Calculated properties

La4PtNi2Pd (Pmm2) | HSE12s | unit cell volume: 196.3 Å³ | number of formula units Z: 1
SbGa₃P₂As₂ (R3m) | PET-OMAD-S (machine-learned potential) | unit cell volume (hexagonal axes, Z = 3): 562.3 Å³
Be6MnFeCo2Zn6 (I-42m) | SevenNet-l3i5 (machine-learned potential) | unit cell volume (Z = 2): 356.6 Å³
B₄PAsSb₂ (R3m) | DFT-PBEsol | unit cell volume (hexagonal axes): 365.6 Å³ | number of atoms in the cell: 24
Sc₂InN₃ (C2/m) | PET-OMAD-S (machine-learned potential) | unit cell volume: 278.6 Å³ | number of atoms in the cell: 24
Ca₃Ag₂Al₇ (R-3m) | DFT-r2SCAN | unit cell volume (hexagonal axes, 36 atoms): 726.1 Å³
CdCuSi (P6₃/mmc) | DFT-PBEsol | unit cell volume (6 atoms): 98.51 Å³
Zr₅MoN₆ (P-3m1) | DFT-PBEsol | unit cell volume: 137.3 Å³ | number of formula units Z: 1
Rb2BaBr4 (I-42d) | r2SCAN+rVV10 | unit cell volume (Z = 4): 983.6 Å³ | volume per atom: 35.13 Å³
InB₃N₂As₂ (R3m) | DFT (LDA) | unit cell volume (hexagonal axes): 287.2 Å³ | number of atoms in the cell: 24
strontium magnesium molybdate double perovskite (P2₁/c) | DFT-r2SCAN | unit cell volume (20 atoms): 246.2 Å³
K2MgTe2 (Ibam) | r2SCAN+SOC | unit cell volume: 757.3 Å³ | number of atoms in the cell: 20